Computed values

Zr3Fe2In3 (P-62m)
functional: r2SCAN
unscreened plasma energy of free electrons: 3.04 eV
least unscreened plasma energy over polarisations: 2.21 eV
lowest plasmon: 14.45 eV
sunlight absorbed by an opaque piece: 44 %
daylight through a 10 nm film: 23 %
width of hyperbolic range: 0.00 eV

Mg3Ni2Ga9 (Immm)
functional: r2SCAN
unscreened plasma energy of free electrons: 5.09 eV
least unscreened plasma energy over polarisations: 4.55 eV
lowest plasmon: 14.57 eV
plasmonic quality −ε1/ε2 at 633 nm: 0.22
sunlight absorbed by an opaque piece: 33 %
daylight through a 10 nm film: 13 %

tetragonal Mo<sub>3</sub>V<sub>5</sub> (P4/mmm)
functional: r2SCAN
unscreened plasma energy of free electrons: 6.71 eV
least unscreened plasma energy over polarisations: 5.78 eV
lowest plasmon: 11.23 eV
plasmonic quality −ε1/ε2 at 633 nm: 0.06
sunlight absorbed by an opaque piece: 33 %
daylight through a 10 nm film: 14 %

orthorhombic HfSc<sub>2</sub>Zn<sub>2</sub> (Cmcm)
functional: r2SCAN
unscreened plasma energy of free electrons: 2.90 eV
least unscreened plasma energy over polarisations: 1.80 eV
lowest plasmon: 13.98 eV
sunlight absorbed by an opaque piece: 46 %
daylight through a 10 nm film: 24 %
width of hyperbolic range: 0.00 eV

monoclinic Au<sub>3</sub>Cu<sub>2</sub> (C2/m)
functional: r2SCAN
unscreened plasma energy of free electrons: 8.08 eV
least unscreened plasma energy over polarisations: 7.64 eV
plasmonic quality −ε1/ε2 at 633 nm: 1.1
sunlight absorbed by an opaque piece: 23 %
daylight through a 10 nm film: 41 %
width of hyperbolic range: 0.00 eV

trigonal Co<sub>2</sub>NiSb<sub>6</sub> (P-31m)
functional: r2SCAN
unscreened plasma energy of free electrons: 3.91 eV
least unscreened plasma energy over polarisations: 3.61 eV
lowest plasmon: 16.67 eV
sunlight absorbed by an opaque piece: 40 %
daylight through a 10 nm film: 12 %
width of hyperbolic range: 0.00 eV

hexagonal Mg<sub>4</sub>PdRhSi<sub>2</sub> (P-6m2)
functional: r2SCAN
unscreened plasma energy of free electrons: 4.99 eV
least unscreened plasma energy over polarisations: 0.89 eV
lowest plasmon: 15.77 eV
sunlight absorbed by an opaque piece: 45 %
daylight through a 10 nm film: 33 %
width of hyperbolic range: 0.77 eV

Sc5GeTe4 (I4/m)
functional: r2SCAN
unscreened plasma energy of free electrons: 3.31 eV
least unscreened plasma energy over polarisations: 2.93 eV
lowest plasmon: 16.88 eV
sunlight absorbed by an opaque piece: 61 %
daylight through a 10 nm film: 43 %
width of hyperbolic range: 0.00 eV

Mg2PtCu3 (R-3m)
functional: r2SCAN
unscreened plasma energy of free electrons: 5.03 eV
least unscreened plasma energy over polarisations: 3.59 eV
lowest plasmon: 9.86 eV
plasmonic quality −ε1/ε2 at 633 nm: 1.2
sunlight absorbed by an opaque piece: 29 %
daylight through a 10 nm film: 34 %

YFe2Ge2 (I4/mmm)
functional: r2SCAN
unscreened plasma energy of free electrons: 3.89 eV
least unscreened plasma energy over polarisations: 3.69 eV
lowest plasmon: 16.38 eV
plasmonic quality −ε1/ε2 at 633 nm: 0.06
sunlight absorbed by an opaque piece: 48 %
daylight through a 10 nm film: 33 %

cubic Bi<sub>2</sub>K (Fd-3m)
functional: r²SCAN+rVV10
unscreened plasma energy of free electrons: 6.66 eV
lowest plasmon: 3.82 eV
width of clear window above plasmon: 0.00 eV
plasmonic quality −ε1/ε2 at 633 nm: 5.2
sunlight absorbed by an opaque piece: 12 %
daylight through a 10 nm film: 56 %

Pt4Sn (I4/m)
functional: r2SCAN
unscreened plasma energy of free electrons: 5.09 eV
least unscreened plasma energy over polarisations: 4.87 eV
lowest plasmon: 22.58 eV
plasmonic quality −ε1/ε2 at 633 nm: 0.31
sunlight absorbed by an opaque piece: 36 %
daylight through a 10 nm film: 24 %